DFT results

Y₃Tl₃S₃TeSe₂ [Cm]
functional: r2SCAN0
conventional cell volume (24 atoms): 686.7 Å³
volume per atom: 28.61 Å³

Ba₃CaTe₂Se₂ [Cmmm]
functional: PET-MAD-S 1.6 (machine-learned potential)
cell volume V: 600.4 Å³
number of formula units Z: 2
volume per atom: 37.52 Å³

InGa32Al15O72 [P3]
functional: DFT (r2SCAN)
unit cell volume: 1121 Å³
number of atoms in the cell: 120

TaSbSe₅ [Cmcm]
functional: DFT (PBE)
unit-cell volume: 1336 Å³
number of formula units Z: 4

Co3AgAl3 [I4mm]
functional: PET-OMat-S (machine-learned potential)
volume of the conventional unit cell (Z = 2): 191.2 Å³

MgHfF₆ [P4/mmm]
functional: PBE0
volume of the unit cell (Z = 1): 129.4 Å³

Ca₂Pd₄Ge₃As [P-4m2]
functional: DFT (r2SCAN)
unit cell volume (10 atoms): 190.0 Å³

Na₂Co₂GeO₆ [C2/m]
functional: DFT (r2SCAN)
unit cell volume: 225.9 Å³
number of atoms in the cell: 22

Heusler Rh2CuSn [Fm-3m]
functional: DFT (PBE)
conventional cell volume (Z = 4): 240.2 Å³
volume per atom: 15.01 Å³

Si
functional: DFT (PBEsol)
unit cell volume: 162.1 Å³
number of atoms in the cell: 8

MgMn₄Sc₃Ti₄O₁₆ [P2/m]
functional: DFT (r2SCAN)
unit cell volume (Z = 1): 322.8 Å³

TaVO₅ [P4/n]
functional: DFT (r2SCAN)
unit-cell volume (14 atoms): 181.7 Å³

WCu3Ni4 [I4/mmm]
functional: DFT (PBEsol)
cell volume V: 182.2 Å³
number of atoms in the cell: 16
volume per atom: 11.39 Å³

K₅TlBr₆ [C2/m]
functional: r2SCAN+rVV10
conventional cell volume: 843.8 Å³
number of formula units Z: 2
volume per atom: 35.16 Å³

HfNbNiGe₂ [C2/m]
functional: DFT (r2SCAN)
unit cell volume: 313.0 Å³
number of atoms in the cell: 20

TcBr₃ [P-62m]
functional: r2SCAN+rVV10
cell volume V: 218.1 Å³
number of formula units Z: 2
volume per atom: 27.26 Å³

ZrTaCoSi₂ [F222]
functional: DFT (PBEsol)
unit-cell volume: 310.4 Å³
number of atoms in the cell: 20
volume per atom: 15.52 Å³

K3SbTe4 [I-43m]
functional: DFT (r2SCAN)
unit cell volume: 628.9 Å³
number of atoms in the cell: 16

Mg₅CrNi₂O₈ [P4/mmm]
functional: MACE-MPA-0 (machine-learned potential)
cell volume V: 155.9 Å³
number of formula units Z: 1

CdSr₂MoO₅ [Immm]
functional: SevenNet-0 (machine-learned potential)
remark: doubtful: it relaxed to a cell whose proportions differ from the given one's by over 8%
unit cell volume: 291.6 Å³
number of formula units Z: 2
volume per atom: 16.20 Å³

Cs₂BaTiS₅ [P2₁]
functional: rev-vdW-DF2
unit cell volume: 511.9 Å³
number of formula units Z: 2
volume per atom: 28.44 Å³

NdPt₂B [P6₂22]
functional: DFT (r2SCAN)
unit cell volume: 205.9 Å³
number of formula units Z: 3

CdSb [Pmmm]
functional: PET-OMat-S (machine-learned potential)
remark: doubtful: it relaxed to a cell whose proportions differ from the given one's by over 8%
unit cell volume (2 atoms): 54.22 Å³

Ti3VO8 [Immm]
functional: DFT (PBE)
unit cell volume: 252.4 Å³
number of atoms in the cell: 24

Na₂Sr₆Ir [Fm-3m]
functional: r2SCAN+rVV10
cell volume V (Z = 4): 1674 Å³
volume per atom: 46.51 Å³

Pd₃Sb₄ [C2/m]
functional: DFT (PBEsol)
unit cell volume (Z = 2): 294.1 Å³

CrAl [Pm-3m]
functional: DFT (PBEsol)
cell volume V: 27.44 Å³
number of formula units Z: 1

Ca₂ZnO₂Cl₂ [I4/mmm]
functional: DFT (PBEsol)
cell volume: 224.7 Å³
number of formula units Z: 2
volume per atom: 16.05 Å³

Zr₂TiMoSi₂ [P-4m2]
functional: DFT (r2SCAN)
unit cell volume (6 atoms): 103.3 Å³
volume per atom: 17.21 Å³

La₄AgAl [P4/mmm]
functional: MACE-MPA-0 (machine-learned potential)
unit-cell volume: 185.6 Å³
number of atoms in the cell: 6

AuAg₂Sb₃ [Fmm2]
functional: DFT (PBEsol)
unit cell volume: 522.6 Å³
number of formula units Z: 4
volume per atom: 21.78 Å³

Ta₅Al₃C [P6₃/mcm]
functional: DFT (r2SCAN)
cell volume V: 277.4 Å³
number of atoms in the cell: 18
volume per atom: 15.41 Å³